1. LaAlO$_{3}$ (space group #63), Si substituting for Al ($\mathrm{Si_{Al}}$), 8g site at (0.13, 0.79, 0.25), under growth conditions most favorable to the defect: r2SCAN with HSE06 band edges (remark: further charges may be stable) energy of formation for net charge +1 with the electron chemical potential at the VBM -4.29 eV, energy of formation for net charge -1 with the electron chemical potential at the VBM 6.70 eV
2. ZnAlSbTe (space group R3m), interstitial H, in the growth that favours it most: r2SCAN+rVV10 with HSE06 band edges energy of formation for net charge +1 with the electron chemical potential at the VBM 1.08 eV, energy of formation for net charge 0 with the electron chemical potential at the VBM 2.60 eV, energy of formation for net charge -1 with the electron chemical potential at the VBM 2.74 eV
3. Cd$_{3}$BeTe$_{4}$ (space group #215), H interstitial ($\mathrm{H_{i}}$), at the chemical potential limit most favorable to the defect: r2SCAN+rVV10 with HSE06 band edges energy of formation for net charge +1 with the electron chemical potential at the VBM 1.08 eV, energy of formation for net charge -1 with the electron chemical potential at the VBM 2.82 eV
4. 1T-SnSe$_{2}$ (space group #164), native Se interstitial ($\mathrm{Se_{i}}$), at the chemical potential limit most favorable to the defect: r2SCAN+rVV10 with HSE06 band edges energy of formation for net charge +2 with the electron chemical potential at the VBM -0.22 eV, energy of formation for net charge +1 with the electron chemical potential at the VBM 0.59 eV, energy of formation for net charge 0 with the electron chemical potential at the VBM 1.06 eV
5. Na$_{2}$Li(NH$_{2}$)$_{3}$ (space group #84), Li vacancy ($\mathrm{V_{Li}}$), in equilibrium with the host's decomposition products: r2SCAN with HSE06 band edges (remark: further charges may be stable) energy of formation for net charge 0 with the electron chemical potential at the VBM 2.08 eV, energy of formation for net charge -1 with the electron chemical potential at the VBM 3.72 eV
6. V$_{2}$O$_{5}$ (space group #12), O vacancy ($\mathrm{Vac_{O}}$), 4i site at (0.15, 0, 0.48), in equilibrium with the host's decomposition products: r2SCAN+rVV10 with HSE06 band edges (remark: further charges may be stable) energy of formation for net charge +2 with the electron chemical potential at the VBM -3.85 eV, energy of formation for net charge +1 with the electron chemical potential at the VBM -1.33 eV
7. zircon-type ScPO$_{4}$ (space group #141), Al substituting for Sc ($\mathrm{Al_{Sc}}$), at the chemical potential limit most favorable to the defect: r2SCAN with HSE06 band edges (remark: further charges may be stable) energy of formation for net charge +2 with the electron chemical potential at the VBM 1.29 eV, energy of formation for net charge +1 with the electron chemical potential at the VBM 1.17 eV, energy of formation for net charge 0 with the electron chemical potential at the VBM 1.94 eV
8. RbYO$_{2}$ (space group #166), native Y interstitial ($\mathrm{Y_{i}}$), at the chemical potential limit most favorable to the defect: r2SCAN with HSE06 band edges (remark: further charges may be stable) energy of formation for net charge +3 with the electron chemical potential at the VBM -3.13 eV, energy of formation for net charge +2 with the electron chemical potential at the VBM 0.92 eV, energy of formation for net charge +1 with the electron chemical potential at the VBM 4.53 eV
9. NaTa$_{3}$O$_{8}$ (space group #72), Ti substituting for Ta ($\mathrm{Ti_{Ta}}$), lattice site 8j, frac. coords. 0.24 0.26 0, grown under conditions where the defect forms most readily: r2SCAN with HSE06 band edges energy of formation for net charge 0 with the electron chemical potential at the VBM 2.04 eV, energy of formation for net charge -1 with the electron chemical potential at the VBM 2.89 eV
10. AgMg$_{2}$AlTe$_{4}$ (space group #121), Ag vacancy ($\mathrm{V_{Ag}}$), at the chemical potential limit most favorable to the defect: r2SCAN+rVV10 with HSE06 band edges (remark: further charges may be stable) energy of formation for net charge 0 with the electron chemical potential at the VBM 1.02 eV, energy of formation for net charge -1 with the electron chemical potential at the VBM 1.42 eV
11. W$_{2}$O$_{3}$(PO$_{4}$)$_{2}$ (space group #62), N substituting for O ($\mathrm{N_{O}}$), 4c site at fractional coordinates (0.49, 0.25, 0.11), growth optimized for forming this defect: r2SCAN with HSE06 band edges (remark: further charges may be stable) energy of formation for net charge +3 with the electron chemical potential at the VBM -1.16 eV, energy of formation for net charge +2 with the electron chemical potential at the VBM -0.34 eV, energy of formation for net charge +1 with the electron chemical potential at the VBM 1.68 eV, energy of formation for net charge 0 with the electron chemical potential at the VBM 3.90 eV, energy of formation for net charge -1 with the electron chemical potential at the VBM 5.98 eV
12. enargite-type Cu$_{3}$PSe$_{4}$, Li interstitial ($\mathrm{Li_{i}}$), at the chemical potential limit most favorable to the defect: r2SCAN with HSE06 band edges (remark: further charges may be stable) energy of formation for net charge +1 with the electron chemical potential at the VBM 0.59 eV
13. RbCu$_{2}$VS$_{4}$ (space group #40), Mo substituting for vanadium ($\mathrm{Mo_{V}}$), at the chemical potential limit most favorable to the defect: r2SCAN with HSE06 band edges (remark: further charges may be stable) energy of formation for net charge +1 with the electron chemical potential at the VBM -0.87 eV, energy of formation for net charge 0 with the electron chemical potential at the VBM 0.41 eV
14. Ag$_{2}$Al$_{2}$Se$_{3}$S (space group #5), Se on the S site ($\mathrm{Se_{S}}$), at the chemical potential limit most favorable to the defect: r2SCAN with HSE06 band edges energy of formation for net charge +2 with the electron chemical potential at the VBM 0.61 eV, energy of formation for net charge +1 with the electron chemical potential at the VBM 0.15 eV, energy of formation for net charge 0 with the electron chemical potential at the VBM -0.03 eV
15. orthorhombic ZnGeN2 (space group Pna21), Ge vacancy, in equilibrium with the phases into which the crystal would decompose: r2SCAN with HSE06 band edges (remark: further charges may be stable) energy of formation for net charge +4 with the electron chemical potential at the VBM 3.08 eV, energy of formation for net charge +3 with the electron chemical potential at the VBM 3.51 eV, energy of formation for net charge +2 with the electron chemical potential at the VBM 4.08 eV, energy of formation for net charge +1 with the electron chemical potential at the VBM 5.31 eV, energy of formation for net charge 0 with the electron chemical potential at the VBM 7.00 eV, energy of formation for net charge -1 with the electron chemical potential at the VBM 9.56 eV
16. SrCuSeF (space group #129), Mg substituting for Cu ($\mathrm{Mg_{Cu}}$), at the chemical potential limit most favorable to the defect: r2SCAN with HSE06 band edges energy of formation for net charge +1 with the electron chemical potential at the VBM 0.71 eV, energy of formation for net charge -1 with the electron chemical potential at the VBM 5.55 eV
17. BaGeSiS$_{4}$ (space group #11), F substituting for S ($\mathrm{F_{S}}$), Wyckoff 4f, x = 0.29, y = 0.5, z = 0.59, most favourable chemical potentials for this defect: r2SCAN+rVV10 with HSE06 band edges energy of formation for net charge +1 with the electron chemical potential at the VBM -0.69 eV, energy of formation for net charge -1 with the electron chemical potential at the VBM 3.40 eV
18. CdAsP (space group I212121), C on P's site, in the growth that favours it most: r2SCAN with HSE06 band edges energy of formation for net charge +3 with the electron chemical potential at the VBM 3.79 eV, energy of formation for net charge +2 with the electron chemical potential at the VBM 3.21 eV, energy of formation for net charge +1 with the electron chemical potential at the VBM 2.85 eV, energy of formation for net charge -1 with the electron chemical potential at the VBM 3.60 eV
19. Na2CaZrSi2O7F2 (space group P21/c), Al on Si's site, site 4e at 0.35 0.62 0.83, in the growth that favours it most: r2SCAN with HSE06 band edges (remark: further charges may be stable) energy of formation for net charge 0 with the electron chemical potential at the VBM 1.73 eV, energy of formation for net charge -1 with the electron chemical potential at the VBM 3.54 eV
20. LiAsSe$_{2}$ (space group #9), As on the Li site ($\mathrm{As_{Li}}$), at the chemical potential limit most favorable to the defect: r2SCAN with HSE06 band edges (remark: further charges may be stable) energy of formation for net charge +2 with the electron chemical potential at the VBM -0.70 eV, energy of formation for net charge +1 with the electron chemical potential at the VBM 0.50 eV, energy of formation for net charge 0 with the electron chemical potential at the VBM 1.76 eV
21. Mg3TeSe2 (space group Cc), interstitial Te, in the growth that favours it most: r2SCAN+rVV10 with HSE06 band edges energy of formation for net charge +3 with the electron chemical potential at the VBM 0.68 eV, energy of formation for net charge +2 with the electron chemical potential at the VBM 0.25 eV, energy of formation for net charge +1 with the electron chemical potential at the VBM 1.39 eV, energy of formation for net charge 0 with the electron chemical potential at the VBM 2.28 eV, energy of formation for net charge -1 with the electron chemical potential at the VBM 5.33 eV
22. SrSnTeO6 (space group P312), Sn on Sr's site, in the growth that favours it most: r2SCAN with HSE06 band edges (remark: further charges may be stable) energy of formation for net charge +2 with the electron chemical potential at the VBM -2.00 eV, energy of formation for net charge 0 with the electron chemical potential at the VBM 2.34 eV
23. Rh$_{2}$O$_{3}$(II), O vacancy ($\mathrm{V_{O}}$), 4c site at fractional coordinates (0, 0.55, 0.25), growth optimized for forming this defect: r2SCAN with HSE06 band edges (remark: further charges may be stable) energy of formation for net charge 0 with the electron chemical potential at the VBM 1.41 eV
24. CdPtGeO$_{5}$ (space group #15), Pt on the Cd site ($\mathrm{Pt_{Cd}}$), in equilibrium with the host's decomposition products: r2SCAN with HSE06 band edges (remark: further charges may be stable) energy of formation for net charge +1 with the electron chemical potential at the VBM 2.59 eV, energy of formation for net charge 0 with the electron chemical potential at the VBM 2.43 eV, energy of formation for net charge -1 with the electron chemical potential at the VBM 4.25 eV